Simulation summary

NaBr·2H2O (P21/c) | r²SCAN+rVV10 | stiffness matrix element C46 -1.1 GPa